Simulation summary

HSE predicts that BaGa2As2 [P21/c] has a net magnetic moment of 0.00 μB per formula unit.